Simulation summary

| compound | space group | theory | remark | result |
|---|---|---|---|---|
| Cs4Zr5O12 | P-3m1, trigonal | r2SCAN+rVV10 | - | unit cell volume (Z = 2) 682.9 Å³ |
| LiAuSb | P-43m, cubic | r²SCAN | - | unit cell volume (Z = 4) 266.2 Å³ |
| BeZn2STe2 | Imm2, orthorhombic | PET-MAD-S 1.6 (machine-learned potential) | - | unit cell volume 280.3 Å³; number of formula units Z 2; volume per atom 23.36 Å³ |
| Pt3ZnPb2 | Cmcm | SevenNet-l3i5 (machine-learned potential) | doubtful: it relaxed to a cell whose proportions differ from the given one's by over 8% | unit cell volume (Z = 4) 501.2 Å³; volume per atom 20.88 Å³ |
| RhPt8B | R3m | r²SCAN | - | unit cell volume (hexagonal axes) 429.9 Å³; number of formula units Z 3 |
| β-tridymite silicon(IV) oxide | - | LDA | - | unit cell volume 202.6 Å³; number of formula units Z 4 |
| CaBi2SnO6 | R3, rhombohedral | HSE06 | - | unit cell volume (hexagonal axes) 450.8 Å³; number of atoms in the cell 30 |
| Hf6NO | R-3, rhombohedral | SevenNet-0 (machine-learned potential) | - | unit cell volume (hexagonal axes) 421.0 Å³; number of formula units Z 3; volume per atom 17.54 Å³ |
| VPdSi | Pnma, orthorhombic | r²SCAN | - | unit cell volume 170.9 Å³; number of formula units Z 4 |
| EuAuGe | Imm2, orthorhombic | r²SCAN | - | unit cell volume (Z = 4) 267.0 Å³ |
| HfPt8 | I4/mmm, tetragonal | PBEsol | - | unit cell volume 276.1 Å³; number of formula units Z 2; volume per atom 15.34 Å³ |
| ZrNb2AlC2 | P6_3/mmc, hexagonal | SOGGA | - | unit cell volume 164.8 Å³; number of atoms in the cell 12 |
| WMoO4 | Cmmm, orthorhombic | MACE-MPA-0 (machine-learned potential) | doubtful: it relaxed to a cell whose proportions differ from the given one's by over 8% | unit cell volume 150.8 Å³; number of formula units Z 2 |
| Pb2SnS2Se | Cm, monoclinic | AM05 | - | unit cell volume 311.7 Å³; number of atoms in the cell 12 |
| Hf3TiN5 | Cmcm, orthorhombic | r²SCAN | - | unit cell volume (Z = 4) 407.9 Å³ |
| BaFe2O4 | P6322 | r2SCAN+rVV10 | - | unit cell volume 221.3 Å³; number of atoms in the cell 14; volume per atom 15.81 Å³ |
| krypton | Fm-3m, cubic | r2SCAN+D3(BJ) | - | unit cell volume 182.0 Å³; number of atoms in the cell 4 |
| K3TiMn2As3S | Cm | r2SCAN+rVV10 | - | unit cell volume (Z = 2) 558.8 Å³ |
| C7H13Cl3HgN2 | Cc, monoclinic | r2SCAN+rVV10 | - | unit cell volume 1210 Å³; number of formula units Z 4 |
| Ti3MoNi2 | P4/mmm, tetragonal | PET-OMat-S (machine-learned potential) | - | unit cell volume 86.22 Å³; number of atoms in the cell 6 |
| NaCrSn2O6 | C2/c, monoclinic | PBE+U | - | unit cell volume (Z = 4) 522.0 Å³ |
| RaTe3O8 | P4_2/m, tetragonal | r2SCAN+rVV10 | - | unit cell volume (24 atoms) 340.3 Å³ |
| Fe5S4 | I4/m, tetragonal | r²SCAN | - | unit cell volume (Z = 2) 274.7 Å³ |
| LB4 | I4_1cd, tetragonal | PBE | - | unit cell volume 997.4 Å³; number of atoms in the cell 104; volume per atom 9.590 Å³ |